## Hf₂TiN₂ (No. 12), dilute Zr dopant
DFT (r2SCAN) results
remark: it replaces Hf; with a chemical potential of -0.37 eV for the replaced atom
E_sol relative to the pure solute element: -0.46 eV

## dicalcium ruthenate (Ca₂RuO₄) (No. 14), dilute Sr dopant
DFT (r2SCAN) results
remark: it replaces Ca; with a chemical potential of -4.67 eV for the replaced atom
E_sol relative to the pure solute element: -4.41 eV

## half-Heusler CaAuBi, dilute Cu dopant
r2SCAN+rVV10 results
remark: it replaces Au; with a chemical potential of -0.51 eV for the replaced atom
E_sol relative to the pure solute element: 0.27 eV

## tetragonal dichromium boride, dilute Cu dopant
DFT (r2SCAN) results
remark: it replaces Cr; with a chemical potential of 0.0 eV for the replaced atom
E_sol relative to the pure solute element: 1.20 eV

## L10 MnIr, dilute Sc dopant
DFT (r2SCAN) results
remark: it replaces Mn; with a chemical potential of -0.91 eV for the replaced atom
E_sol relative to the pure solute element: -1.26 eV

## Heusler Co₂MnSi (No. 225), dilute Zr dopant
DFT (r2SCAN) results
remark: it replaces Mn; with a chemical potential of -1.0 eV for the replaced atom
E_sol relative to the pure solute element: -0.58 eV

## Fe2AlB2 (Cmmm), dilute Co solute
DFT (r2SCAN) results
remark: it replaces Fe; with a chemical potential of -0.69 eV for the replaced atom
E_sol relative to the pure solute element: -0.59 eV

## Ca3Ag8 (Im-3m), dilute Y solute
DFT (r2SCAN) results
remark: it replaces Ca; with a chemical potential of -0.65 eV for the replaced atom
E_sol relative to the pure solute element: -0.39 eV

## CsCl-type ruthenium monosilicide, dilute Mn dopant
DFT (r2SCAN) results
remark: it replaces Si; with a chemical potential of -1.3 eV for the replaced atom
E_sol relative to the pure solute element: -1.26 eV

## Ti6Ni16Si7 (Fm-3m), dilute Sc solute
DFT (r2SCAN) results
remark: it replaces Ti; with a chemical potential of -1.59 eV for the replaced atom
E_sol relative to the pure solute element: -1.75 eV

## NiPt3Si4 (P21/m), dilute Cr solute
DFT (r2SCAN) results
remark: it replaces Pt; with a chemical potential of -1.3 eV for the replaced atom
E_sol relative to the pure solute element: -0.52 eV

## L12 Cu₃Au, dilute Zr dopant
DFT (r2SCAN) results
remark: it replaces Cu; with a chemical potential of -0.03 eV for the replaced atom
E_sol relative to the pure solute element: 0.10 eV

## L12 Cu3Ag (Pm-3m), dilute Sn solute
DFT (r2SCAN) results
remark: it replaces Ag; with a chemical potential of 0.0 eV for the replaced atom
E_sol relative to the pure solute element: -0.04 eV

## ScSbSe (No. 129), dilute Mg dopant
DFT (r2SCAN) results
remark: it replaces Sc; with a chemical potential of -2.24 eV for the replaced atom
E_sol relative to the pure solute element: -1.10 eV

## Sc₃GaN (No. 221), dilute Si dopant
DFT (r2SCAN) results
remark: it replaces Ga; with a chemical potential of -2.04 eV for the replaced atom
E_sol relative to the pure solute element: -1.83 eV

## L12 Ni3Ge (Pm-3m), dilute P solute
DFT (r2SCAN) results
remark: it replaces Ge; with a chemical potential of -0.98 eV for the replaced atom
E_sol relative to the pure solute element: -1.03 eV

## MAX-phase Ti₂GaC, dilute substitutional oxygen impurity at the carbon site (O_C)
DFT (r2SCAN) results
remark: with a chemical potential of -1.93 eV for the replaced atom
E_sol relative to the pure solute element: -5.57 eV

## niobium monoxide (NbO) (No. 221), dilute Ga dopant
DFT (r2SCAN) results
remark: it replaces Nb; with a chemical potential of -0.38 eV for the replaced atom
E_sol relative to the pure solute element: 1.59 eV

## alpha-yttrium dicarbide, dilute Al dopant
DFT (r2SCAN) results
remark: it replaces C; with a chemical potential of 0.0 eV for the replaced atom
E_sol relative to the pure solute element: 2.05 eV

## La₅Ru₃Al₂ (No. 199), dilute Sn dopant
DFT (r2SCAN) results
remark: it replaces Al; with a chemical potential of -1.09 eV for the replaced atom
E_sol relative to the pure solute element: -1.50 eV

## CaPt₂ (No. 194), dilute Mg dopant
DFT (r2SCAN) results
remark: it replaces Pt; with a chemical potential of -0.75 eV for the replaced atom
E_sol relative to the pure solute element: -0.89 eV

## ZrAl₈C₇ (No. 166), dilute Si dopant
DFT (r2SCAN) results
remark: it replaces Al; with a chemical potential of -0.39 eV for the replaced atom
E_sol relative to the pure solute element: -1.14 eV